DFT results

1. La6Sn2N (Fm-3m, no. 225): DFT-r2SCAN minimum La–N interatomic distance 2.51 angstrom, minimum La–Sn interatomic distance 3.62 angstrom
2. Fe3Co (Cmcm): DFT-r2SCAN minimum Fe–Co interatomic distance 2.45 angstrom, distance between nearest iron atoms 2.45 angstrom
3. CuBeAsO4 (I-4, no. 82): DFT-r2SCAN minimum Be–O interatomic distance 1.63 angstrom, minimum As–O interatomic distance 1.70 angstrom, minimum Cu–O interatomic distance 2.10 angstrom
4. NaBa2IO6 (Fm-3m, no. 225): DFT-r2SCAN minimum I–O interatomic distance 1.88 angstrom, minimum Na–O interatomic distance 2.29 angstrom, minimum Ba–O interatomic distance 2.96 angstrom
5. SrThN2 (P6_3/mmc, no. 194): DFT-r2SCAN minimum Th–N interatomic distance 2.50 angstrom, minimum Sr–N interatomic distance 2.79 angstrom
6. Sr2CuAu4Si3 (P-4m2, no. 115): DFT-r2SCAN minimum Au–Si interatomic distance 2.47 angstrom, minimum Cu–Au interatomic distance 2.55 angstrom, minimum Sr–Cu interatomic distance 3.34 angstrom
7. LiCuPu2S5 (Cmc2_1, no. 36): DFT-r2SCAN minimum Cu–S interatomic distance 2.33 angstrom, minimum Li–S interatomic distance 2.37 angstrom, minimum Pu–S interatomic distance 2.78 angstrom
8. CsLaGeS4 (P2_1/m, no. 11): r2SCAN+rVV10 minimum Ge–S interatomic distance 2.18 angstrom, minimum La–S interatomic distance 2.91 angstrom, minimum Cs–S interatomic distance 3.47 angstrom
9. YPdP (Pnma, no. 62): DFT-r2SCAN minimum Pd–P interatomic distance 2.55 angstrom, minimum Y–P interatomic distance 2.85 angstrom
10. Tl2UCl5F (Cm, no. 8): r2SCAN+rVV10 minimum U–F interatomic distance 2.07 angstrom, minimum U–Cl interatomic distance 2.58 angstrom, minimum Tl–F interatomic distance 2.95 angstrom, minimum Tl–Cl interatomic distance 3.18 angstrom
11. Ba6Si5N2 (Pmmn, no. 59): DFT-r2SCAN minimum Si–N interatomic distance 1.74 angstrom, distance between nearest silicon atoms 2.48 angstrom, minimum Ba–N interatomic distance 2.67 angstrom, minimum Ba–Si interatomic distance 3.16 angstrom
12. Ba2SnTe4 (P2_1/m, no. 11): r2SCAN+rVV10 minimum Sn–Te interatomic distance 2.74 angstrom, minimum Ba–Te interatomic distance 3.51 angstrom